Computed values

[DFT (r2SCAN)] Eu2Rh5B4 (Fmmm): reflectance (λ = 450 nm) = 44 %, reflectance (λ = 550 nm) = 52 %, reflectance (λ = 633 nm) = 56 %, reflectance (λ = 650 nm) = 56 %
[DFT (r2SCAN)] KSrPd4 (F-43m): reflectance (λ = 450 nm) = 52 %, reflectance (λ = 550 nm) = 52 %, reflectance (λ = 633 nm) = 55 %, reflectance (λ = 650 nm) = 58 %
[DFT (r2SCAN)] Ti2NbRu (P4/mmm): reflectance (λ = 450 nm) = 59 %, reflectance (λ = 550 nm) = 56 %, reflectance (λ = 633 nm) = 55 %, reflectance (λ = 650 nm) = 56 %
[DFT (r2SCAN)] Ca2MgPd2Ga5 (P4/mbm): reflectance (λ = 450 nm) = 63 %, reflectance (λ = 550 nm) = 68 %, reflectance (λ = 633 nm) = 66 %, reflectance (λ = 650 nm) = 67 %